Calculated properties

| crystal | theory | remark | barrier height Φ_Bp [eV] |
|---|---|---|---|
| largely disordered SrTl on top of hafnium oxide, interfacial oxygen 4.5 nm⁻² | r2SCAN with HSE06 band edges | a learned potential made the glass; doubtful | 4.491 |
| BiTi on top of hafnium oxide | r2SCAN with HSE06 band edges | a learned potential made the glass; doubtful | 4.162 |
| Hf3Tl on top of silica | r2SCAN with HSE06 band edges | a learned potential made the glass; doubtful | 5.34 |
| largely disordered AuZr on top of zirconia, interfacial oxygen 7 nm⁻² | r2SCAN with HSE06 band edges | a learned potential made the glass; doubtful | 4.068 |
| crystalline NbW on amorphous Al2O3 with 7 O/nm² between them | r2SCAN with HSE06 band edges | a learned potential made the glass; doubtful | 3.671 |
| crystalline Ta3Ni on top of hafnium silicate, interfacial oxygen 2 nm⁻² | r2SCAN with HSE06 band edges | a learned potential made the glass; doubtful | 4.226 |
| Cr3Mg on top of hafnium oxide | r2SCAN with HSE06 band edges | a learned potential made the glass; doubtful | 4.602 |
| crystalline Ni3Ta on top of hafnium silicate, interfacial oxygen 7 nm⁻² | r2SCAN with HSE06 band edges | a learned potential made the glass; doubtful | 3.678 |